Computed values

crystal	space group	theory	cell volume V [Å³]	number of formula units Z
GeSiB5	C2	r2SCAN+rVV10	299.9	4